Simulation summary

| crystal | symmetry | case | method | result |
|---|---|---|---|---|
| potassium phthalimide | P21/c | - | r2SCAN+rVV10 | bulk modulus B 15 GPa |
| Sm2TiO5 | Pnma | - | r2SCAN | 11 component of the elastic stiffness tensor in Voigt notation 194 GPa; 12 component of the elastic stiffness tensor in Voigt notation 92.4 GPa; 13 component of the elastic stiffness tensor in Voigt notation 106 GPa; 22 component of the elastic stiffness tensor in Voigt notation 245 GPa; 23 component of the elastic stiffness tensor in Voigt notation 118 GPa; 33 component of the elastic stiffness tensor in Voigt notation 221 GPa |
| Na3SbO3 | I-43m | sodium interstitial (Na_i), optimal growth conditions for forming the defect | r2SCAN with HSE06 band edges | formation energy for EF in the middle of the band gap 1.33 eV |
| ordered W0.25Mo0.75Se2 | P-6m2 | selenium vacancy (V_Se), 2h site at (1/3, 2/3, 0.44), under growth conditions most favorable to the defect | r2SCAN+rVV10 with HSE06 band edges | formation energy for EF in the middle of the band gap 2.16 eV |
| yttrium sulfide | Pnma | holes | HSE06+SOC | S (600 K, doping 1e+18 cm⁻³) 587 μV K⁻¹; S (600 K, doping 1e+19 cm⁻³) 390 μV K⁻¹; S (600 K, doping 1e+20 cm⁻³) 209 μV K⁻¹; S (600 K, doping 1e+21 cm⁻³) 65 μV K⁻¹ |
| Sc6SnAs2Se3 | C2/m | - | r2SCAN | average Bader charge of Sc 1.62 e; average Bader charge of Sn -1.67 e; average Bader charge of As -1.82 e; average Bader charge of Se -1.46 e |
| RaCd18Zn17Se36 | P-4m2 | - | HSEsol | theoretical E_gap 1.72 eV |
| RbAgGeF6 | P312 | - | r2SCAN | energy above the ground-state hull 23 meV atom⁻¹; E_coh 3.92 eV/atom; mass density 3.86 g/cm³ |
| HfTa3B4 | Pmm2 | - | r2SCAN | 11 component of the elastic stiffness tensor in Voigt notation 544 GPa; 12 component of the elastic stiffness tensor in Voigt notation 165 GPa; 13 component of the elastic stiffness tensor in Voigt notation 144 GPa; 22 component of the elastic stiffness tensor in Voigt notation 508 GPa; 23 component of the elastic stiffness tensor in Voigt notation 145 GPa; 33 component of the elastic stiffness tensor in Voigt notation 485 GPa |
| struvite-type TlMgAsO4·6H2O | - | - | r2SCAN+rVV10 | theoretical volume deformation potential of the minimum direct band gap -3.72 eV; bulk modulus B 46.6 GPa |
| Ba2EuCmO6 | Fm-3m | - | r2SCAN | electron effective mass 0.43 m₀ |
| Cs2V4O9 | P42/m | - | HSE06 | theoretical E_gap 3.80 eV |